DFT results

| crystal | symmetry | theory | result |
|---|---|---|---|
| Mg₂CdZnO₄ | R3m, No. 160 | r²SCAN-L | volume of the unit cell (hexagonal axes) 249.7 Å³; number of formula units Z 3 |
| diamond-cubic Ge | Fd3̄m, No. 227 | PBEsol | conventional cell volume 183.9 Å³; number of atoms in the cell 8 |
| Sc₅PTe₄ | R3̄m, No. 166 | r²SCAN | cell volume (hexagonal axes) 722.4 Å³; number of formula units Z 3 |
| AlH₃ | R3̄c, No. 167 | LDA | conventional cell volume (hexagonal axes, Z = 6) 186.7 Å³; volume per atom 7.780 Å³ |
| GeAs₄ | R3̄m, No. 166 | rev-vdW-DF2 | cell volume V (hexagonal axes) 301.1 Å³; number of atoms in the cell 15 |
| LaAuSi | P6₃/mmc, No. 194 | WC | unit cell volume 136.8 Å³; number of formula units Z 2 |
| Na₃Ni₂HfO₆ | C2/m, No. 12 | r²SCAN+U | conventional cell volume 260.2 Å³; number of atoms in the cell 24 |
| KOCN | Ima2 | r²SCAN | unit cell volume 254.9 Å³; number of atoms in the cell 16; volume per atom 15.93 Å³ |